DFT results

With diffusion Monte Carlo on cohesion (with LDA's fixed nodes, against r2SCAN), we obtain for Ca3Si8P14 (P21/c) a correction by diffusion Monte Carlo to the cohesive energy of -0.08 eV per atom.